1. InCdSrLiSe4 (space group I-4): DD-RSH-CAM with spin-orbit coupling offset of the lowest direct gap above the band gap calculated with DD-RSH-CAM 0.16 eV
2. chalcopyrite MgSnSb$_2$: DD-RSH-CAM with spin-orbit coupling offset of the lowest direct gap above the band gap calculated with DD-RSH-CAM 0.00 eV
3. RbLuSe2 (space group R-3m): DD-RSH-CAM with spin-orbit coupling offset of the lowest direct gap above the band gap calculated with DD-RSH-CAM 0.86 eV
4. Zn2Ti3O8 (space group P3): DD-RSH-CAM with spin-orbit coupling offset of the lowest direct gap above the band gap calculated with DD-RSH-CAM 0.14 eV
5. spinel ZnRh$_2$O$_4$: DD-RSH-CAM with spin-orbit coupling offset of the lowest direct gap above the band gap calculated with DD-RSH-CAM 0.00 eV